Computed values

crystal  space group  theory  reflectance (450 nm) [%]  reflectance (550 nm) [%]  reflectance (633 nm) [%]  reflectance (650 nm) [%]
Ir1 Tm3  Pnma, orthorhombic  r2SCAN meta-GGA  43  49  52  52
Fe1 Ge2 Ru1 Sr1  I-4m2, tetragonal  r2SCAN meta-GGA  45  48  45  46
Bi1 Nb1 Ni1 Se3  P21/m, monoclinic  r2SCAN meta-GGA  38  42  44  43
Au1 Ba1 Pt1 Zn2  I4mm, tetragonal  r2SCAN meta-GGA  50  55  66  66
Ag3 Pt1  P4/mmm, tetragonal  r2SCAN meta-GGA  56  65  67  68
Mg1 Ni1 Rh1 Zn1  F-43m, cubic  r2SCAN meta-GGA  55  59  60  60
As1 Sb3 Te4 Y8  R-3m, rhombohedral  r2SCAN+rVV10  33  29  24  23
Mg1 Pt5 Zn2  I4/mmm, tetragonal  r2SCAN meta-GGA  62  64  64  63
Ag2 Ba1 Pd4  I4/mmm, tetragonal  r2SCAN meta-GGA  45  44  47  47
In1 Pd2 Zn3  P6/mmm, hexagonal  r2SCAN meta-GGA  57  51  49  51
Nb1 Sn1 Y1  P4/nmm, tetragonal  r2SCAN meta-GGA  53  52  48  49
Al1 Ga3 Sr3  C2/m, monoclinic  r2SCAN meta-GGA  54  50  50  51
Pt2 Ti1 Zn1  I4/mmm, tetragonal  r2SCAN meta-GGA  51  56  54  53
Bi1 In4 Sn5  P4/mmm, tetragonal  r2SCAN meta-GGA  85  85  83  83
Cr2Te3  P-31c  r2SCAN meta-GGA  36  37  37  36
Ga8 La3 Rh3  Immm, orthorhombic  r2SCAN meta-GGA  52  57  57  57